Calculated properties

Calculations on USrBa2O6 (Fm-3m, #225) (carriers: electrons) with HSE06 without spin-orbit coupling, at 300 K yield an electron density-of-states effective mass (HSE06 without spin-orbit coupling) of 47.17 m_0.